Simulation summary

Task: estimate the r2SCAN meta-GGA result for Ag7Zn7Fe3GaO3F27 (space group #143).
Answer: cell volume V 599.0 Å³, number of atoms in the cell 48 and volume per atom 12.48 Å³

Task: estimate the r2SCAN meta-GGA result for HfNb3Si2Ge2 (space group Pm).
Answer: conventional cell volume (8 atoms) 131.2 Å³

Q: What does r2SCAN meta-GGA give for Tb2CoOs3 (space group R-3m)?
A: The conventional cell volume (hexagonal axes) is 312.3 Å³ and the number of formula units Z is 3.

Q: What does HSE06 hybrid DFT give for Tl3NbO4 (space group #31)?
A: The unit cell volume is 367.0 Å³, the number of formula units Z is 2 and the volume per atom is 22.94 Å³.

Q: What does r2SCAN meta-GGA give for ScAlO3 perovskite (space group #62)?
A: The unit cell volume (20 atoms) is 185.4 Å³.

Task: estimate the MACE-MPA-0 (machine-learned potential) result for MgZnSnGeO6 (space group #146).
Answer: cell volume (hexagonal axes) 332.3 Å³ and number of formula units Z 3

Q: What does r2SCAN meta-GGA give for Bi3RuO7 (space group #20)?
A: The volume of the unit cell is 626.6 Å³ and the number of formula units Z is 4.

Q: What does r2SCAN+rVV10 give for RbInSiS4 (space group I222)?
A: The unit cell volume (Z = 2) is 395.4 Å³.

Task: estimate the HSE06+D3(BJ) result for WHfMo2S8 (space group P-6m2).
Answer: unit cell volume (Z = 1) 211.6 Å³

Task: estimate the r2SCAN meta-GGA result for SmPaO4 (space group #227).
Answer: unit cell volume (Z = 16) 1289 Å³ and volume per atom 13.43 Å³

Q: What does HSE06 hybrid DFT give for LaRuSn (space group #129)?
A: The unit cell volume is 150.8 Å³, the number of atoms in the cell is 6 and the volume per atom is 25.13 Å³.

Task: estimate the SevenNet-0 (machine-learned potential) result for ScIrNiGe2 (space group #119).
Answer: volume of the unit cell 162.8 Å³ and number of atoms in the cell 10

Q: What does PBE+D3(BJ) give for MoReS4 (space group P-6m2)?
A: The cell volume (Z = 1) is 102.1 Å³ and the volume per atom is 17.02 Å³.

Task: estimate the r2SCAN meta-GGA result for Bi11Sc12SbO36 (space group P1).
Answer: volume of the unit cell 826.2 Å³, number of atoms in the cell 60 and volume per atom 13.77 Å³

Q: What does PET-OMAD-S (machine-learned potential) give for B2AsSb (space group #160)?
A: The volume of the conventional unit cell (hexagonal axes) is 188.5 Å³ and the number of atoms in the cell is 12.

Task: estimate the r2SCAN meta-GGA result for AgGaSeTe (space group Cm).
Answer: unit cell volume (8 atoms) 187.4 Å³